At the r2SCAN level, As5 Co5 Ta4 (I$\bar{4}$) shows a mean Bader charge (Ta) of 1.41 e, a mean Bader charge (Co) of -0.50 e and a mean Bader charge (As) of -0.63 e.
According to r2SCAN+U, Co1 Fe1 O6 Sb1 (P$\bar{3}$1c) has a gap slope with pressure of -12.6 meV/GPa, a computed gap slope with log volume of 2.40 eV, a computed least direct gap slope with log volume of 2.21 eV, a log moment slope with log volume of 0.12 and a hydrostatic bulk modulus of 191 GPa.
According to r2SCAN+rVV10, amorphous Si oxynitride with 95% N (remark: a learned potential made the glass) has a harmonic heat capacity (500 K) of 0.954 J/(g K) and a harmonic heat capacity (600 K) of 1.03 J/(g K).
According to r2SCAN, the (010) surface of double perovskite La$_{2}$NiIrO$_{6}$ (terminated by a half-occupied layer of O, with a half-occupied layer of O and La beneath) has a tensile surface stress averaged over directions of -0.7 N/m.